r²SCAN gives the (001) surface plane of BaPbOTe (space group No. 12) (remark: on (001), next to Ba and O) a H2 dissociation barrier starting from the gas-phase molecule at the r2SCAN level of 1.047 eV, a H2 dissociation barrier relative to the adsorbed molecule at the r2SCAN level of 1.12 eV and an E_TS(H2 dissociation, r²SCAN) of 1.05 eV.